BaCa2YAu4 (space group R-3m) | DFT-r2SCAN | interband ε_2 at 0.5 eV: 57 | interband ε_2 at 0.75 eV: 39 | interband ε_2 at 1 eV: 32 | interband ε_2 at 1.25 eV: 18 | interband ε_2 at 1.5 eV: 11 | interband ε_2 at 2 eV: 8.1
ThReB4 (space group Cmmm), (010) facet, outermost layer Th, subsurface 2 B | DFT-r2SCAN | change in distance of the outermost Th atoms from the slab midplane on relaxation: -0.01 angstrom
K2HF (space group R-3m), (10-10) facet, 6.7 Å slab | WC | calculated direct band gap: 1.752 eV
L12 Pt3In (space group Pm-3m), (110) facet, outermost layer half a plane of Pt, subsurface PtIn | DFT-r2SCAN | work function: 4.71 eV
Hf2FeAu (space group P4/mmm) | DFT-r2SCAN | shear modulus: 45.9 GPa | Young's modulus E: 125 GPa | Poisson ratio (ν): 0.36 | crystallographic density D_x: 14.3 g/cm³ | bulk modulus under hydrostatic loading: 148 GPa | universal anisotropy index (5G_V/G_R + K_V/K_R − 6): 0.14
RuSi2O6 (space group P4_2/mnm) | DFT-r2SCAN | E_f: -2.25 eV atom⁻¹
Hf6Cu7Zn16 (space group Fm-3m) | DFT-r2SCAN | density of states at the Fermi energy: 0.46 per eV per atom
RbZnAuS2 (space group Cmme) | vdW-DF-C09 | electron effective mass: 0.37 mₑ
C28H40B2N8Ni (space group P-1) | r2SCAN+rVV10 | E_f: -0.09 eV atom⁻¹
BaRhPdSi2 (space group I-4m2) | DFT-r2SCAN | ω_p: 4.00 eV | rms electron group velocity at E_F: 4.46 ×10⁵ m/s | ρλ: 14.8 ×10⁻¹⁶ Ω m² | minimum plasma energy ħω_p: 2.92 eV | maximum plasma frequency: 4.44 eV | ρ × λ (best axis): 11.7 ×10⁻¹⁶ Ω m²
Mn3C (trimanganese carbide) (space group Cmcm) | DFT-r2SCAN | magnetisation μ_0M: 0.62 T | spin polarization of the density of states at the Fermi level: -32 %
CaMg2Bi2 (space group P-3m1), on the r2SCAN+rVV10 structure | DD-r2SCANH with spin-orbit coupling | calculated bandgap: 0.83 eV